r2SCAN meta-GGA run on CsGdMo2O8 (P2/c, monoclinic) finished: mean phonon frequency ⟨ω⟩ for Cs atoms = 53 cm-1, mean phonon frequency ⟨ω⟩ for Gd atoms = 128 cm-1, mean phonon frequency ⟨ω⟩ for Mo atoms = 284 cm-1, mean phonon frequency ⟨ω⟩ for O atoms = 434 cm-1
r2SCAN meta-GGA run on ordered BeSn0.5Ge0.5P2 (I-4, tetragonal) finished: mean phonon frequency ⟨ω⟩ for Be atoms = 491 cm-1, mean phonon frequency ⟨ω⟩ for Sn atoms = 147 cm-1, mean phonon frequency ⟨ω⟩ for Ge atoms = 199 cm-1, mean phonon frequency ⟨ω⟩ for P atoms = 308 cm-1
r2SCAN meta-GGA run on BaAgSF (P4/nmm) finished: mean phonon frequency ⟨ω⟩ for Ag atoms = 67 cm-1, mean phonon frequency ⟨ω⟩ for Ba atoms = 100 cm-1, mean phonon frequency ⟨ω⟩ for S atoms = 189 cm-1, mean phonon frequency ⟨ω⟩ for F atoms = 232 cm-1
r2SCAN+rVV10 run on Rb2AgHg2Cl8 (C2/m) finished: mean phonon frequency ⟨ω⟩ for Rb atoms = 73 cm-1, mean phonon frequency ⟨ω⟩ for Ag atoms = 118 cm-1, mean phonon frequency ⟨ω⟩ for Hg atoms = 66 cm-1, mean phonon frequency ⟨ω⟩ for Cl atoms = 155 cm-1